DFT (PBE) run on MoIrAgCu (P3m1) finished: unit cell volume = 60.76 Å³, number of atoms in the cell = 4